formula & space group & case & lab value & theory & remark & result \\
\hline
AgTeSe₂ & Pmn2₁ & - & - & HSE & - & theoretical band gap 0.00 eV \\
Co2VO3(PO4) & Cm & - & - & r2SCAN+U & - & elastic constant (C11) 195 GPa; elastic constant (C12) 85.5 GPa; elastic constant (C13) 103 GPa; elastic constant (C22) 179 GPa; elastic constant (C23) 115 GPa; elastic constant (C33) 203 GPa \\
Zr₂Pt₂GaSb & I4̄2d & 4 GPa & - & PET-MAD-S 1.6 (machine-learned potential) & - & lowest optical phonon at the zone centre (negative if imaginary) 95.65 cm⁻¹ \\
PdS₂O₆F₂ (palladium(II) fluorosulfate) & P3̄ & - & - & r2SCAN+rVV10 & - & nearest neighbours (S–O) 1.45 Å; nearest neighbours (S–F) 1.56 Å; nearest neighbours (Pd–O) 2.21 Å \\
C₆H₁₆N₄O₆ & P2₁/c & - & - & r2SCAN+rVV10 & - & energy above hull 377 meV/atom; cohesive energy 4.08 eV/atom; density 1.61 g/cm³ \\
(110) TaMo surface & I4/mmm & slab thickness = 11.2 Å & - & GGA-PBEsol & - & surface energy 3.60 J/m2 \\
Ag₃BiSe₃ & R3̄ & - & - & r2SCAN+rVV10 & - & energy above hull 55 meV/atom; cohesive energy 3.07 eV/atom; density 7.62 g/cm³; formation energy with spin-orbit coupling -0.150 eV/atom \\
RuZn₂Al & Immm & - & - & r²SCAN & - & electrons per atom (filled shells, Ru 4d) 7.9; band centre from the Fermi level (filled shells, Ru 4d) -2.38 eV; electrons per atom (filled shells, Zn 3d) 9.9; band centre from the Fermi level (filled shells, Zn 3d) -7.66 eV; electrons per atom (filled shells, Al 3p) 2.5; band centre from the Fermi level (filled shells, Al 3p) -4.43 eV \\
Ag₂Mg(SeO₃)₂ & C2/m & - & - & r²SCAN & - & distance to the next valence band 0.39 eV \\
BaSrMgF₆ & P3̄1c & - & - & r²SCAN & - & electron effective mass 0.56 m_e \\
C₂₆H₂₀N₂O₂S₄ & P1̄ & - & - & r2SCAN+rVV10 & - & energy above hull 167 meV/atom; cohesive energy 5.17 eV/atom; density 1.55 g/cm³ \\
FePtBr₆ & C2/c & - & - & HSE & - & sizes of the largest moments within atomic spheres (Fe) 3.63 μB \\
YSc₁₂Al₃ & P4/mmm & - & - & r²SCAN & - & site moments (Y) 0.12 μB \\
SrAu2Zn & R-3m & - & - & r²SCAN & - & lowest optical phonon at the zone centre (negative if imaginary) 68.79 cm⁻¹; resistivity from phonons at 300 K (in the basal plane) 9.470 μΩ cm; resistivity from phonons at 300 K (along c) 40.36 μΩ cm; electron-phonon coupling constant λ 0.404; electrons' mean free path at 300 K 11.09 nm \\
YSc2S3 & P-3m1 & - & - & r2SCAN with the coupling to phonons & - & Sommerfeld coefficient γ in r2SCAN, with any correction for spin-orbit coupling 12.74 mJ/(mol K²) \\
amorphous La2O3 & - & interstitial B, mean over sites, Fermi level at the valence band's top, against α-rhombohedral B & - & r²SCAN & the same calculation in HSE06 failed its lab check; a learned potential made the glass & formation energy (charge +3) -8.14 eV; formation energy (charge +2) -5.08 eV; formation energy (charge +1) -1.95 eV \\
NaRhTe2 & P-3m1 & - & - & r2SCAN+rVV10 & - & electron mass (in the ab plane) 0.24 m_e; electron mass (along c) 0.35 m_e \\
CuNpCl6 & C2/m & - & - & r2SCAN+rVV10 & - & theoretical least direct gap 0.82 eV; theoretical band gap with spin-orbit coupling 0.63 eV \\
ZrSe₂ (zirconium diselenide) & P3̄m1 & temperature: 300, bands: hse06, carriers: electrons, doping: 19 & - & strained cells' stresses (r2SCAN+rVV10) & - & longitudinal modulus, as AMSET was given it 66 GPa \\
KEu(SeO₄)₂ & P1̄ & - & - & r²SCAN & - & site moments (Eu) 5.97 μB \\
zincblende indium antimonide & F4̄3m & - & longitudinal speed of sound = 3.59 km/s (293 K), transverse speed of sound = 1.91 km/s (293 K), Debye temperature = 200 K (zincblende, from elastic constants) & LDA & - & longitudinal speed of sound 3.61 km/s; transverse speed of sound 1.95 km/s; Debye temperature 199 K \\
MnPd2Ag & P4/mmm & - & - & r²SCAN & - & nearest neighbours (Mn–Pd) 2.66 Å; nearest neighbours (Pd–Ag) 2.84 Å \\
Ba₂Hf₃O₈ & C2/m & n-type carriers & - & HSE06 + SOC & - & highest power factor over relaxation time (with a coefficient of at least 100 microvolt per K, 300 K) 7.3 ×10¹⁰ W/(m K² s) \\
WOF₃ & Cmcm & (100) in-plane biaxial strain of +0.8% & - & r2SCAN+rVV10 & without LO-TO splitting & highest zone-center phonon 844 cm-1 \\
rocksalt yttrium nitride & Fm3̄m & (001)-plane biaxial strain: +1.5%, cell clamped out of plane & - & PET-OMAD-S (machine-learned potential) & without LO-TO splitting & highest zone-center phonon 249 cm-1 \\
film of cubic Pt (110) on cubic CoAl₂O₄ (110), coincidence cell 2 & - & - & - & r2SCAN+rVV10 & this method failed a lab check: work of separation & work of separation 1.58 J/m² \\
CuAg₂Zn₉ & P1̄ & - & - & r²SCAN & - & states at the Fermi level 0.21 per eV per atom \\
Tb₆CoTe₂ & Pmc2₁ & - & - & r2SCAN+rVV10 & - & mean Bader charge (Tb) 0.92 e; mean Bader charge (Co) -2.18 e; mean Bader charge (Te) -1.66 e \\
Sr₄O₂I₃Br & Cm & - & - & LDA & doubtful: it includes the strain energy of another functional's geometry & energy of mixing from Sr2OI2 and Sr2OBr2 in the Ibam structure 7.688 meV/atom \\
LaPtCuGe₂ & I4̄m2 & - & - & r²SCAN & - & electrons per atom (filled shells, La 5d) 2.2; band centre from the Fermi level (filled shells, La 5d) -2.61 eV; electrons per atom (filled shells, La 4f) 0.2; band centre from the Fermi level (filled shells, La 4f) -2.06 eV; electrons per atom (filled shells, Pt 5d) 9.0; band centre from the Fermi level (filled shells, Pt 5d) -3.64 eV \\
NaScS2 & P3m1 & - & - & r²SCAN & - & hole mass (harmonic mean over directions) 0.547 m_e; median energy of the optical transitions 5.521 eV \\
LaPd₆Zn & P4/mmm & - & - & r²SCAN & - & interband ε2 (3 eV) 17; interband ε2 (5 eV) 6.6 \\